Computed values

r²SCAN+rVV10 gives P6/mmm YB2(11-20) on Fm-3m PbS(100) a shortest distance across of 1.93 Å. r²SCAN gives Gd2Cu(SeO3)4 (space group P21/c) a formation energy of -1.69 eV per atom. r²SCAN predicts that SrPt3Al2 (space group P6/mmm, No. 191) has a states at the Fermi level of 0.22 per eV per atom. r²SCAN predicts that LaMg11In (space group C2/m) has a states at the Fermi level of 0.37 per eV per atom. r²SCAN predicts that Sc3FeC4 (space group Immm, No. 71) has a unscreened plasma energy of free electrons of 2.16 eV, a lowest plasmon of 21.62 eV, a sunlight absorbed by an opaque piece of 55 %, a daylight through a 10 nm film of 33 % and a mean interband ε2 from 800 to 2500 nm of 21. HSEsol gives As substituting for Fe (next to 4 Fe and 4 Si) in Fe3Si (space group Fm-3m) (1 in 24) a density of states within about 0.4 eV of the Fermi level of 0.280 states/eV per atom, a spin polarisation near the Fermi level of -22.08 %, a net spin moment of the cell of 58.46 μB and a largest spin moment on one atom of 3.026 μB. r²SCAN+rVV10 with HSE06 band edges predicts that ordered Bi2Se1.5S1.5 (space group Pmc21, No. 26) has a p type limit above valence band of 0.41 eV and a n type limit below conduction band of 0.11 eV. r²SCAN gives KLiTiO3 (space group Cmcm, No. 63) a mean Bader basin volume (K) of 17.5 Å³, a mean Bader basin volume (Li) of 3.2 Å³, a mean Bader basin volume (Ti) of 7.5 Å³ and a mean Bader basin volume (O) of 15.6 Å³. r²SCAN predicts that the 155Gd Mössbauer spectrum of Ba5Gd8Zn4O21 (space group I4/m, No. 87) has a mean isomer shift against a source in SmPd3 of 0.50 mm/s. DD-RSH-CAM+SOC gives delafossite YCuO2 (space group R-3m, No. 166) (under biaxial strain of -2% in the (11-20) plane) a calculated smallest direct gap of 4.942 eV. r²SCAN gives Au8Zn3In2 (space group Cmmm) a states at the Fermi level per eV per atom of its element (Au 5d) of 0.11, a states at the Fermi level per eV per atom of its element (Zn 3d) of 0.006, a states at the Fermi level per eV per atom of its element (In 5s) of 0.13 and a states at the Fermi level per eV per atom of its element (In 5p) of 0.53. r²SCAN+rVV10 predicts that C13H14O3S (space group P-1, No. 2) has an electron mass (along a) of 2.6 m_e. HSE06 gives CdMoN2 (space group P63mc, No. 186) (ε = -1.5% along [0001], all other strain components zero) a density of states within about 0.2 eV of the Fermi level of 0.081 states/eV per atom. PBEsol predicts that Ni7AgIn4 (space group Imm2) (at 10 GPa) has a density of states within about 0.4 eV of the Fermi level of 0.637 states/eV per atom. optB86b-vdW predicts that Fe6GaCd (space group P4/mmm) (on the lattice of Fe6GaIn) has a density of states within about 0.2 eV of the Fermi level of 0.681 states/eV per atom, a spin polarisation near the Fermi level of -57.53 % and a largest spin moment on one atom of 2.541 μB. r²SCAN predicts that VPd3Cu2 (space group P4/mmm) has a volume of 13.7 Å³ per atom.